First-principles data

DFT-r2SCAN run on Y3Mg3IrCuAl in P-6 finished: absorption cross section per particle volume (C_abs/V) for a small sphere immersed in water, 400 to 700 nm = 20 μm²/μm³, absorption cross section per particle volume (C_abs/V) for a small sphere immersed in water, 700 to 1350 nm = 5.5 μm²/μm³
DFT-r2SCAN run on Sr2GaSn3 in Cm finished: absorption cross section per particle volume (C_abs/V) for a small sphere immersed in water, 400 to 700 nm = 13 μm²/μm³, absorption cross section per particle volume (C_abs/V) for a small sphere immersed in water, 700 to 1350 nm = 4.2 μm²/μm³
DFT-r2SCAN run on Mg3Pd12Pt in P4/mmm finished: absorption cross section per particle volume (C_abs/V) for a small sphere immersed in water, 400 to 700 nm = 17 μm²/μm³, absorption cross section per particle volume (C_abs/V) for a small sphere immersed in water, 700 to 1350 nm = 3.5 μm²/μm³
DFT-r2SCAN run on YMgHg2 in Fm-3m finished: absorption cross section per particle volume (C_abs/V) for a small sphere immersed in water, 400 to 700 nm = 17 μm²/μm³, absorption cross section per particle volume (C_abs/V) for a small sphere immersed in water, 700 to 1350 nm = 4.3 μm²/μm³
DFT-r2SCAN run on SrIn3Sn in Cmcm finished: absorption cross section per particle volume (C_abs/V) for a small sphere immersed in water, 400 to 700 nm = 11 μm²/μm³, absorption cross section per particle volume (C_abs/V) for a small sphere immersed in water, 700 to 1350 nm = 4.1 μm²/μm³
DFT-r2SCAN run on Li5Mg7 in C2/m finished: absorption cross section per particle volume (C_abs/V) for a small sphere immersed in water, 400 to 700 nm = 10 μm²/μm³, absorption cross section per particle volume (C_abs/V) for a small sphere immersed in water, 700 to 1350 nm = 5.2 μm²/μm³
DFT-r2SCAN run on BaCaPtSi3 in Fmmm finished: absorption cross section per particle volume (C_abs/V) for a small sphere immersed in water, 400 to 700 nm = 14 μm²/μm³, absorption cross section per particle volume (C_abs/V) for a small sphere immersed in water, 700 to 1350 nm = 7.7 μm²/μm³
r²SCAN+rVV10 run on Sn4AsSeS2 in P2/m finished: absorption cross section per particle volume (C_abs/V) for a small sphere immersed in water, 400 to 700 nm = 8.6 μm²/μm³, absorption cross section per particle volume (C_abs/V) for a small sphere immersed in water, 700 to 1350 nm = 3.0 μm²/μm³
DFT-r2SCAN run on TiMn2GaC2 in P63/mmc finished: absorption cross section per particle volume (C_abs/V) for a small sphere immersed in water, 400 to 700 nm = 11 μm²/μm³, absorption cross section per particle volume (C_abs/V) for a small sphere immersed in water, 700 to 1350 nm = 4.0 μm²/μm³
DFT-r2SCAN run on NbV2 in Fd-3m finished: absorption cross section per particle volume (C_abs/V) for a small sphere immersed in water, 400 to 700 nm = 9.8 μm²/μm³, absorption cross section per particle volume (C_abs/V) for a small sphere immersed in water, 700 to 1350 nm = 3.1 μm²/μm³
DFT-r2SCAN run on Hf2AlC in R-3m finished: absorption cross section per particle volume (C_abs/V) for a small sphere immersed in water, 400 to 700 nm = 13 μm²/μm³, absorption cross section per particle volume (C_abs/V) for a small sphere immersed in water, 700 to 1350 nm = 6.0 μm²/μm³
DFT-r2SCAN run on Ba2Au5Ge2 in P4/mmm finished: absorption cross section per particle volume (C_abs/V) for a small sphere immersed in water, 400 to 700 nm = 22 μm²/μm³, absorption cross section per particle volume (C_abs/V) for a small sphere immersed in water, 700 to 1350 nm = 6.8 μm²/μm³